When CdIn6As4Se4 (F-43m, no. 216) is calculated with r²SCAN+rVV10, the unit-cell volume is 1745 Å³ and the number of atoms in the cell is 60.